{"compound": "ilmenite silver metaantimonate", "method": "r²SCAN", "average LO phonon energy [meV]": 47}
{"compound": "BiMgO3", "space_group": "R-3, rhombohedral", "method": "r²SCAN", "average LO phonon energy [meV]": 54}
{"compound": "Mo3Te4Se2", "space_group": "P-6m2, hexagonal", "method": "r2SCAN+rVV10 and r2SCAN", "average LO phonon energy [meV]": 31}
{"compound": "MgHgS2", "space_group": "P-4m2", "method": "r²SCAN", "average LO phonon energy [meV]": 26}
{"compound": "MgZnCo4S8", "space_group": "F-43m, cubic", "method": "r²SCAN", "average LO phonon energy [meV]": 32}
{"compound": "SrAg2S2", "space_group": "P-3m1, trigonal", "method": "r²SCAN", "average LO phonon energy [meV]": 29}
{"compound": "bixbyite lanthanum sesquioxide", "method": "r²SCAN", "average LO phonon energy [meV]": 64}
{"compound": "LaMgB3O7", "space_group": "Cmme, orthorhombic", "method": "r²SCAN", "average LO phonon energy [meV]": 69}
{"compound": "W2MoSe2S4", "space_group": "P3m1, trigonal", "method": "r2SCAN+rVV10 and r2SCAN", "average LO phonon energy [meV]": 37}
{"compound": "CuAu-I ordered InGaAs2", "space_group": "P-4m2, tetragonal", "method": "r2SCAN+rVV10 and r2SCAN", "average LO phonon energy [meV]": 31}
{"compound": "Sc4SeS5", "space_group": "C2/m, monoclinic", "method": "r²SCAN", "average LO phonon energy [meV]": 44}
{"compound": "olivine Tm2ZnS4", "method": "r²SCAN", "average LO phonon energy [meV]": 36}
{"compound": "Sr4GeP4", "space_group": "P4_2/nmc, tetragonal", "method": "r2SCAN+rVV10 and r2SCAN", "average LO phonon energy [meV]": 32}
{"compound": "BaTiSi3O9", "space_group": "P-6c2, hexagonal", "method": "r²SCAN", "average LO phonon energy [meV]": 67}
{"compound": "La2ZrO5", "space_group": "Pnma, orthorhombic", "method": "r²SCAN", "average LO phonon energy [meV]": 64}
{"compound": "BaAg2TiS4", "space_group": "I222", "method": "r²SCAN", "average LO phonon energy [meV]": 21}